Computed values

[r2SCAN+U] monoclinic chromium metaphosphate [No. 14]: cell volume V = 766.5 Å³, number of atoms in the cell = 52, volume per atom = 14.74 Å³
[SevenNet-l3i5 (machine-learned potential)] tetragonal UCo2Ge2 [No. 139]: cell volume V (10 atoms) = 157.6 Å³, volume per atom = 15.76 Å³
[r2SCAN+rVV10] monoclinic TlCdIBr2 [No. 11]: cell volume V (Z = 2) = 346.7 Å³, volume per atom = 34.67 Å³
[GGA-PBEsol] O3-sodium titanium disulfide [No. 166]: cell volume V (hexagonal axes) = 209.9 Å³, number of atoms in the cell = 12